SrZrGeO5 (C2/c) by r2SCAN meta-GGA -> electron effective mass along b 0.50 m_0, effective electron mass at 3° to the [101] direction 0.56 m_0, [10−1]-direction electron mass 0.67 m_0
Li3Ta7O19 (P63/m) by r2SCAN meta-GGA -> electron effective mass in the ab plane 1.1 m_0, me* along c 0.53 m_0
CrPbIO₆ (P312) by r2SCAN meta-GGA -> electron effective mass in the ab plane 1.6 m_0, me* along c 1.1 m_0
BePrRbF₆ (P2₁/m) by r2SCAN meta-GGA -> effective electron mass at 7° to the [101] direction 0.78 m_0, electron effective mass along b 0.87 m_0, effective electron mass at 15° to the [10−1] direction 1.1 m_0
Er2S3 (Pnma) by r2SCAN meta-GGA -> electron effective mass along b 0.35 m_0, me* along c 0.48 m_0, electron effective mass me* along the a direction 0.56 m_0
Mn₃Sr₄O₁₀ (I4/mmm) by r²SCAN+U -> electron effective mass in the ab plane 0.28 m_0
NpTl₂Cl₄F₂ (C2/m) by r²SCAN+rVV10 -> electron effective mass along b 4.8 m_0
K₃BF₆ (Cmc2₁) by r2SCAN meta-GGA -> electron effective mass along b 0.61 m_0, me* along c 0.62 m_0, electron effective mass me* along the a direction 0.64 m_0
C₉H₈S₃ (P2₁2₁2₁) by r²SCAN+rVV10 -> electron effective mass me* along the a direction 0.94 m_0, electron effective mass along b 9.1 m_0
MnO₅Se (C2/c) by r²SCAN+U -> electron effective mass along b 1.3 m_0, electron effective mass perpendicular to the bc plane 1.3 m_0, me* along c 6.9 m_0
USr₂K₃Se₆ (C2/m) by r²SCAN+rVV10 -> electron effective mass along b 3.5 m_0, effective electron mass at 2° to the a direction 9.4 m_0, electron effective mass at 2° from the normal to the ab plane 13 m_0
C10H10ClNO3 (P-1) by r²SCAN+rVV10 -> effective electron mass at 3° to the a direction 2.6 m_0, effective electron mass at 3° to the [01−1] direction 17 m_0
C₁₃H₁₈N₄O₃S (P-1) by r²SCAN+rVV10 -> effective electron mass at 11° to the a direction 2.2 m_0, electron effective mass at 11° from the normal to the ab plane 9.9 m_0, electron effective mass at 6° from the normal to the ac plane 33 m_0
Pb₂RaBrF₅ (P4/nmm) by r2SCAN meta-GGA -> electron effective mass in the ab plane 0.51 m_0, me* along c 0.48 m_0
OsSbSe (P2₁/c) by r2SCAN meta-GGA -> electron mass in a direction 18° away from the perpendicular to the b–c plane 1.1 m_0, conduction-band effective mass at 18° from the c axis 2.0 m_0, electron effective mass along b 3.4 m_0
CoAgRbCl₄ (P2₁/m) by r²SCAN+U+rVV10 -> electron effective mass along b 9.8 m_0, effective electron mass at 4° to the [101] direction 20 m_0, effective electron mass at 18° to the [10−1] direction 39 m_0
PdCuNa₂F₈ (Cmmm) by r2SCAN meta-GGA -> me* along c 2.0 m_0, electron effective mass along b 48 m_0
BaRh₂Se₄O₁₂ (P2/c) by r2SCAN meta-GGA -> conduction-band effective mass at 11° from the c axis 1.1 m_0, electron effective mass along b 2.0 m_0, electron mass in a direction 11° away from the perpendicular to the b–c plane 7.3 m_0
AuSiP (R3m) by r2SCAN meta-GGA -> electron effective mass in the ab plane 0.17 m_0, me* along c 0.16 m_0
Ga₂Ca₃As₄ (Pnnm) by r2SCAN meta-GGA -> me* along c 0.11 m_0, electron effective mass me* along the a direction 0.17 m_0, electron effective mass along b 0.27 m_0
Sr₆P₃N (R-3) by r²SCAN+rVV10 -> electron effective mass in the ab plane 0.28 m_0, me* along c 0.27 m_0
Ag₃TlNa₂Br₆ (C2/m) by r²SCAN+rVV10 -> electron effective mass along b 0.49 m_0, electron effective mass at 5° from the normal to the ab plane 0.63 m_0, effective electron mass at 5° to the a direction 1.3 m_0
C₈H₃₀N₄O₁₂P₄ (P-1) by r²SCAN+rVV10 -> electron effective mass me* along the a direction 0.95 m_0, electron effective mass at 7° from the normal to the ab plane 1.4 m_0, conduction-band effective mass at 9° to the b direction 10 m_0
Cs3RbTl2H6 (P-3m1) by r²SCAN+rVV10 -> electron effective mass in the ab plane 0.38 m_0, me* along c 0.42 m_0
Sr2OSe (P4/nmm) by r²SCAN+rVV10 -> electron effective mass in the ab plane 0.34 m_0, me* along c 1.2 m_0
AcIn₂NaBr₆ (R3) by r²SCAN+rVV10 -> electron effective mass in the ab plane 2.8 m_0, me* along c 0.83 m_0
RhAg₂NaCl₈ (P-1) by r²SCAN+rVV10 -> effective electron mass at 22° to the [111] direction 2.7 m_0, effective electron mass at 14° to the [10−1] direction 9.9 m_0, effective electron mass at 17° to the [1−11] direction 10 m_0
CoLi₄PoO₆ (C2) by r²SCAN+U -> effective electron mass at 4° to the [101] direction 0.62 m_0, electron effective mass along b 0.95 m_0, effective electron mass at 5° to the [10−1] direction 1.0 m_0
InVF3 (C2/m) by r²SCAN+U+rVV10 -> electron effective mass along b 0.36 m_0, effective electron mass at 7° to the [10−1] direction 2.0 m_0, effective electron mass at 13° to the [101] direction 3.5 m_0
CeFrSe₂ (R-3m) by r²SCAN+rVV10 -> electron effective mass in the ab plane 3.3 m_0, me* along c 3.8 m_0
Li₄P₂O₇ (P-1) by r2SCAN meta-GGA -> electron effective mass at 22° from the normal to the ac plane 0.58 m_0, effective electron mass at 30° to the [10−1] direction 0.63 m_0, effective electron mass at 8° to the [1−11] direction 0.65 m_0
monoclinic Ag₂CO₃ by r2SCAN meta-GGA -> electron effective mass along b 0.39 m_0, electron effective mass at 13° from the normal to the ab plane 0.98 m_0, effective electron mass at 13° to the a direction 1.9 m_0